DFT results

r2SCAN with HSE06 band edges run on AgZnPO4 (P21), O vacancy, site 2a at 0.23 0.17 0.68, in equilibrium with the phases into which the crystal would decompose (remark: further charges may be stable) finished: defect formation energy at mid-gap = 3.20 eV
r2SCAN+rVV10 with HSE06 band edges run on mercury zinc telluride HgZn2Te3 (Cc), Al_{Zn}, site 4a at 0.0 0.42 0.0, in the growth that favours it most finished: defect formation energy at mid-gap = 0.25 eV